Crystal; Space group; System; Functional; Remark; Result
CoGe; Pnma; -1% biaxial strain in the (010) plane; r²SCAN; -; lowest zone-center optical phonon frequency (negative if imaginary) 114.5 cm-1
nordenskiöldine (CaSn(BO3)2); -; Be substitutional on B; r²SCAN with HSE06 band edges; -; emission bandwidth at 300 K for electron capture by a center of charge 0 0.75 eV
BiGa2Al(BO3)4; C2; -; r²SCAN; signs depend on the cell's orientation; "electro-optical coefficient r22 -1.42 pm/V; electro-optical coefficient r61 0.86 pm/V; electro-optical coefficient r12 0.79 pm/V; electro-optical coefficient r43 0.74 pm/V; electro-optical coefficient r41 -0.68 pm/V; electro-optical coefficient r52 -0.61 pm/V"
NiCo3Te8; R-3m; -; r²SCAN+rVV10; -; ρλ along the worst axis 63.7 ×10⁻¹⁶ Ω m²
AuSi; C2/m; -; r²SCAN; -; "Au 5d partial density of states at the Fermi level per eV per Au atom 0.050; Si 3p partial density of states at the Fermi level per eV per Si atom 0.13"
ZrTi4VN6; P1; neutral antisite vanadium on the Ti sublattice (site 2 of 4), 36-site supercell; r²SCAN+SOC; -; density of states N(E) averaged over approximately EF ± 0.4 eV 0.410 states/eV per atom
SrCaMgBr6; P-31c; -; r²SCAN+rVV10; -; V/N 31.6 Å3/atom
CrSn2F6; P-1; -; r²SCAN+U+rVV10; -; "main component Vzz of the EFG tensor at Cr 2.74 ×10²¹ V/m²; asymmetry parameter of the electric field gradient at Cr 0.55; Cr quadrupolar coupling magnitude 9.93 MHz; highest Cr NQR frequency 5.20 MHz; main component Vzz of the EFG tensor at Sn -18.4 ×10²¹ V/m²; asymmetry parameter of the electric field gradient at Sn 0.16"